Calculated properties

crystal, space group, method, n-type doping limit below the conduction-band bottom [eV], p-type doping limit above the valence-band top [eV]
orthorhombic MgHg₂Se₃, Imm2, "the study of doping limits (r2SCAN+rVV10, against HSE06's band edges)", -0.49, 0.13